Computed values

1. Rb2Ni3RhF12 [R-3m]: r2SCAN+U calculated width of the forbidden gap in the insulating spin sub-band 3.00 eV
2. RbLiMn2I8 [P-3]: r2SCAN+U+rVV10 calculated width of the forbidden gap in the insulating spin sub-band 3.65 eV
3. Ba2CeRhO6 [Fm-3m]: DFT-r2SCAN calculated width of the forbidden gap in the insulating spin sub-band 1.76 eV
4. K3CaF6 [P21/c]: DFT-r2SCAN calculated width of the forbidden gap in the insulating spin sub-band 7.73 eV